First-principles data

C14 Laves phase NbFe2 [#194] by r²SCAN -> unit cell volume 164.6 Å³, number of formula units Z 4
thallium indium iodide TlInI2 [#123] by RPBE -> unit cell volume (Z = 1) 171.1 Å³